First-principles data

Crystal & Space group & Theory & Result \\
\hline
Pt2HfSi & Cmcm & r²SCAN & energy above the convex hull 12 meV per atom; E_coh 6.69 eV/atom; total density of states (TDOS) at E_F 0.34 per eV per atom; bare Sommerfeld coefficient 3.24 mJ/(mol K²); mass per unit volume 15.59 g cm⁻³; formation energy with SOC -1.079 eV/atom \\
YPdSn & Pnma, #62 & r²SCAN & energy above the convex hull 0.0 meV per atom; E_coh 4.82 eV/atom; total density of states (TDOS) at E_F 0.43 per eV per atom; bare Sommerfeld coefficient 3.06 mJ/(mol K²); mass per unit volume 7.88 g cm⁻³; formation energy with SOC -0.988 eV/atom \\
Pd2AgGe4 & R-3m, #166 & r²SCAN & energy above the convex hull 176 meV per atom; E_coh 3.86 eV/atom; total density of states (TDOS) at E_F 0.39 per eV per atom; bare Sommerfeld coefficient 6.37 mJ/(mol K²); mass per unit volume 7.92 g cm⁻³ \\
LaPd6Al & P4/mmm, #123 & r²SCAN & energy above the convex hull 43 meV per atom; E_coh 4.71 eV/atom; total density of states (TDOS) at E_F 0.39 per eV per atom; bare Sommerfeld coefficient 7.36 mJ/(mol K²); mass per unit volume 10.07 g cm⁻³ \\
Mg14SiSb & P-6m2 & r²SCAN & energy above the convex hull 112 meV per atom; E_coh 1.95 eV/atom; total density of states (TDOS) at E_F 0.37 per eV per atom; bare Sommerfeld coefficient 13.9 mJ/(mol K²); mass per unit volume 2.34 g cm⁻³; formation energy with SOC -0.007 eV/atom \\
Li4RhCuSn2 & P-4m2 & r²SCAN & energy above the convex hull 18 meV per atom; E_coh 3.18 eV/atom; total density of states (TDOS) at E_F 0.34 per eV per atom; bare Sommerfeld coefficient 6.48 mJ/(mol K²); mass per unit volume 5.85 g cm⁻³; formation energy with SOC -0.410 eV/atom \\
CrNi9Cu2 & P4/mmm, #123 & r²SCAN & energy above the convex hull 41 meV per atom; E_coh 4.39 eV/atom; total density of states (TDOS) at E_F 0.72 per eV per atom; bare Sommerfeld coefficient 20.5 mJ/(mol K²); mass per unit volume 9.09 g cm⁻³ \\
ThIrAl & P-62m, #189 & r²SCAN & energy above the convex hull 0.0 meV per atom; E_coh 6.58 eV/atom; total density of states (TDOS) at E_F 0.52 per eV per atom; bare Sommerfeld coefficient 3.66 mJ/(mol K²); mass per unit volume 12.1 g cm⁻³; formation energy with SOC -1.034 eV/atom \\
K3NaMn2Cl9 & P-3m1 & r²SCAN+U+rVV10 & energy above the convex hull 32 meV per atom; total density of states (TDOS) at E_F 0.14 per eV per atom; bare Sommerfeld coefficient 5.0 mJ/(mol K²); mass per unit volume 2.52 g cm⁻³ \\
Ni8IrPt2 & P-1, #2 & r²SCAN & energy above the convex hull 22 meV per atom; E_coh 5.11 eV/atom; total density of states (TDOS) at E_F 0.99 per eV per atom; bare Sommerfeld coefficient 25.7 mJ/(mol K²); mass per unit volume 13.33 g cm⁻³; formation energy with SOC -0.048 eV/atom \\
Y2PdPt4Ga3 & P-4m2, #115 & r²SCAN & energy above the convex hull 71 meV per atom; E_coh 5.35 eV/atom; total density of states (TDOS) at E_F 0.37 per eV per atom; bare Sommerfeld coefficient 8.7 mJ/(mol K²); mass per unit volume 11.55 g cm⁻³; formation energy with SOC -0.972 eV/atom \\
MnNiRh2 & I-4m2, #119 & r²SCAN & energy above the convex hull 46 meV per atom; E_coh 4.86 eV/atom; total density of states (TDOS) at E_F 0.96 per eV per atom; bare Sommerfeld coefficient 9.08 mJ/(mol K²); mass per unit volume 10.23 g cm⁻³ \\
MgCo2B2 & Fddd & r²SCAN & energy above the convex hull 83 meV per atom; E_coh 4.87 eV/atom; total density of states (TDOS) at E_F 0.09 per eV per atom; bare Sommerfeld coefficient 1.00 mJ/(mol K²); mass per unit volume 5.05 g cm⁻³ \\
TaMoB4 & Immm & r²SCAN & energy above the convex hull 120 meV per atom; E_coh 6.88 eV/atom; total density of states (TDOS) at E_F 0.33 per eV per atom; bare Sommerfeld coefficient 4.68 mJ/(mol K²); mass per unit volume 9.93 g cm⁻³; formation energy with SOC -0.483 eV/atom \\
ScZrCSe & P-6m2 & r²SCAN & energy above the convex hull 54 meV per atom; E_coh 6.33 eV/atom; total density of states (TDOS) at E_F 0.48 per eV per atom; bare Sommerfeld coefficient 4.56 mJ/(mol K²); mass per unit volume 5.75 g cm⁻³ \\
Tb3Mn3Ga2Si & P-62m, #189 & r²SCAN & energy above the convex hull 30 meV per atom; total density of states (TDOS) at E_F 0.46 per eV per atom; bare Sommerfeld coefficient 9.81 mJ/(mol K²); mass per unit volume 7.39 g cm⁻³; net magnetic moment excluding 4f moments 0.00 μB per formula unit \\
Sr5Ag2N & Fmmm & r²SCAN+rVV10 & energy above the convex hull 74 meV per atom; E_coh 2.94 eV/atom; total density of states (TDOS) at E_F 0.68 per eV per atom; bare Sommerfeld coefficient 12.88 mJ/(mol K²); mass per unit volume 4.08 g cm⁻³ \\
Ca2CuGa3 & Cm, #8 & r²SCAN & energy above the convex hull 0.0 meV per atom; E_coh 3.26 eV/atom; total density of states (TDOS) at E_F 0.48 per eV per atom; bare Sommerfeld coefficient 6.78 mJ/(mol K²); mass per unit volume 4.83 g cm⁻³ \\
Mg3RuRh2Ga3 & P-62m, #189 & r²SCAN & energy above the convex hull 72 meV per atom; E_coh 3.87 eV/atom; total density of states (TDOS) at E_F 0.37 per eV per atom; bare Sommerfeld coefficient 7.74 mJ/(mol K²); mass per unit volume 7.02 g cm⁻³ \\
La5Sn3S & P63/mcm & r²SCAN & energy above the convex hull 0.0 meV per atom; E_coh 4.88 eV/atom; total density of states (TDOS) at E_F 0.49 per eV per atom; bare Sommerfeld coefficient 10.35 mJ/(mol K²); mass per unit volume 6.33 g cm⁻³; formation energy with SOC -1.288 eV/atom \\
AgAuSb & F-43m, #216 & r²SCAN & energy above the convex hull 49 meV per atom; E_coh 2.96 eV/atom; total density of states (TDOS) at E_F 0.33 per eV per atom; bare Sommerfeld coefficient 2.34 mJ/(mol K²); mass per unit volume 10.39 g cm⁻³; formation energy with SOC -0.020 eV/atom \\
La2Pd6AsP & Pmmn & r²SCAN & energy above the convex hull 77 meV per atom; E_coh 4.76 eV/atom; total density of states (TDOS) at E_F 0.37 per eV per atom; bare Sommerfeld coefficient 8.7 mJ/(mol K²); mass per unit volume 8.61 g cm⁻³ \\
AcMg2Pt & Cmcm, #63 & r²SCAN & energy above the convex hull 0.0 meV per atom; E_coh 3.89 eV/atom; total density of states (TDOS) at E_F 0.47 per eV per atom; bare Sommerfeld coefficient 4.44 mJ/(mol K²); mass per unit volume 7.84 g cm⁻³; formation energy with SOC -0.716 eV/atom \\
TiNiIrZn & F-43m, #216 & r²SCAN & energy above the convex hull 26 meV per atom; E_coh 5.07 eV/atom; total density of states (TDOS) at E_F 0.66 per eV per atom; bare Sommerfeld coefficient 6.24 mJ/(mol K²); mass per unit volume 11.3 g cm⁻³; formation energy with SOC -0.579 eV/atom \\